DFT results

monoclinic disilver oxalate (AgCO2) (P21/c, No. 14) | r2SCAN+rVV10 | unit cell volume 186.1 Å³ | number of atoms in the cell 16 | volume per atom 11.63 Å³
CrWO3 (R-3c) | PBEsol | volume of the conventional unit cell (hexagonal axes, 30 atoms) 330.6 Å³
trigonal KCs2At3 (P-3m1, No. 164) | r2SCAN | volume of the conventional unit cell (Z = 1) 346.2 Å³
Zr5BN4 (I4/m) | r2SCAN | unit cell volume (Z = 2) 250.8 Å³
tetragonal AgY4La (P4/mmm, No. 123) | SG4 | cell volume 175.8 Å³ | number of atoms in the cell 6
tetragonal silver thioaluminate (AgAlS2) (P-4m2, No. 115) | ωB97X | cell volume 86.37 Å³ | number of formula units Z 1
orthorhombic Al5Zn2Ba (Immm, No. 71) | PET-OMAD-S (machine-learned potential) | unit cell volume 314.1 Å³ | number of formula units Z 2
rhombohedral NbZr3N4 (R-3m, No. 166) | r2SCAN | unit-cell volume (hexagonal axes) 280.8 Å³ | number of formula units Z 3
orthorhombic Mg3Cs2Te4 (Ibam, No. 72) | r2SCANh | cell volume V (36 atoms) 1383 Å³
tetragonal Ti3Ac4O12 (I4/mmm, No. 139) | r2SCAN | volume of the conventional unit cell 522.1 Å³ | number of atoms in the cell 38
MgHg2Te3 (I-4m2) | r2SCAN | volume of the conventional unit cell 418.9 Å³ | number of formula units Z 2
monoclinic Ni2SbP (P21/m, No. 11) | r2SCAN+rVV10 | cell volume V 119.4 Å³ | number of formula units Z 2 | volume per atom 14.92 Å³
orthorhombic AlScHg4Rb2Te8 (P222, No. 16) | HSE06 | unit cell volume 639.0 Å³ | number of formula units Z 1
orthorhombic Rb2P2S6 (Immm, No. 71) | r2SCAN+rVV10 | unit cell volume (20 atoms) 533.0 Å³
In2CrGeSe6 (C2/c) | r2SCAN+rVV10 | volume of the unit cell 988.8 Å³ | number of atoms in the cell 40 | volume per atom 24.72 Å³
orthorhombic FeLiK4Si2O8 (Pca21, No. 29) | r2SCAN | unit cell volume 910.7 Å³ | number of atoms in the cell 64 | volume per atom 14.23 Å³
Au4GeAs7 (P1) | r2SCAN | unit-cell volume (12 atoms) 268.6 Å³
tetragonal InCuBa2S4 (P-4m2, No. 115) | r2SCAN | conventional cell volume (Z = 1) 243.3 Å³
tetragonal Cs2SF4Cl2 (I4/m, No. 87) | PBEsol | cell volume 492.4 Å³ | number of formula units Z 2
monoclinic C6H11N3 (C2/c, No. 15) | r2SCAN+rVV10 | conventional cell volume 1294 Å³ | number of formula units Z 8
TiCu3Al8 (C222) | PET-OMat-S (machine-learned potential) | cell volume V (24 atoms) 384.7 Å³
CaZrO3 (R-3) | HSE06 | cell volume (hexagonal axes, 30 atoms) 409.0 Å³
monoclinic C2H8FN4O4P (Cc, No. 9) | PET-MAD-S 1.6+D3(BJ) (machine-learned potential) | volume of the conventional unit cell (80 atoms) 732.6 Å³
rhombohedral ZnCuSe2 (R3m, No. 160) | PBEsol | unit cell volume (hexagonal axes, 12 atoms) 252.4 Å³ | volume per atom 21.04 Å³